| Crystal | Symmetry | System | Method | Remark | Result |
|---|---|---|---|---|---|
| Cu₂HgGeTe₃S | Cm | holes | r2SCAN + spin-orbit coupling | The undoped crystal's own electrons and holes change the coefficient by 10 μV/K or more up to 10²⁰ per cm³ at 300 K, up to 10²⁰ at 600 K and up to 10²⁰ at 900 K, and the second set's often at heavier doping and lower temperature too. Those values, of which some even have their sign reversed, hang on the overlap, and on giving electrons and holes the same relaxation time. r2SCAN can close a real gap. HSE06 gives these bands a gap of 0.27 eV | maximum S²σ/τ at 600 K for abs(S) ≥ 100 μV/K 19 ×10¹⁰ W/(m K² s) |
| triclinic CaSi₂O₅ | - | Va_{O}, Wyckoff position 2i (0.07, 0.2, 0.39) | HSE06 | - | (0/2+) CTL above the VBM 3.61 eV; (0/2+) CTL below the CBM 3.33 eV; (-/0) CTL above the VBM 6.44 eV; (-/0) CTL below the CBM 0.49 eV; (2-/-) CTL above the VBM 6.58 eV; (2-/-) CTL below the CBM 0.35 eV |
| gallium oxychloride | Pmmn | 300 K | r2SCAN+rVV10 | - | κ_L 9.5 W m⁻¹ K⁻¹; lattice thermal conductivity κ_pure of isotopically pure material 9.6 W m⁻¹ K⁻¹; κ_ph with boundary scattering for 100 nm grains 5.6 W m⁻¹ K⁻¹; lattice thermal diffusivity α_L 4.4 mm²/s; constant-volume volumetric heat capacity ρc_v 2.16 MJ/(m³ K); anharmonic linewidth/frequency (heat-capacity-weighted, %) 3.5 |
| Sc₂Au₂In | P4/mbm | - | r2SCAN | - | density of electronic states at ε_F 0.46 per eV per atom |
| RbY₂CuS₄ | Cmcm | holes | r2SCAN + spin-orbit coupling | The undoped crystal's own electrons and holes change the coefficient by 10 μV/K or more up to 10¹⁸ per cm³ at 900 K, and the second set's often at heavier doping and lower temperature too. Those values hang on the gap, and on giving electrons and holes the same relaxation time. r2SCAN usually makes a gap too narrow | thermoelectric power at 600 K and a carrier density of 1e+18 cm⁻³ 690 μV/K; thermoelectric power at 600 K and a carrier density of 1e+19 cm⁻³ 493 μV/K; thermoelectric power at 600 K and a carrier density of 1e+20 cm⁻³ 302 μV/K; thermoelectric power at 600 K and a carrier density of 1e+21 cm⁻³ 151 μV/K |
| Ba2InRhO6 | Fm-3m | - | r2SCAN | - | ratio of bulk modulus to shear modulus 1.90; speed of sound (longitudinal) 6.07 km/s; v_t 3.37 km/s; average sound velocity 3.76 km/s; Debye temperature θ_D 466 K; lower limit of lattice thermal conductivity 1.2 W m⁻¹ K⁻¹ |
| K₃Na₂CuF₉ | P2₁/m | - | HSE06 | - | calculated band-gap energy 0.00 eV |
| V₅Cu | Cmmm | - | r2SCAN | - | frequency of the lowest Γ-point optical mode (negative values denote imaginary frequencies) 141.8 cm⁻¹ |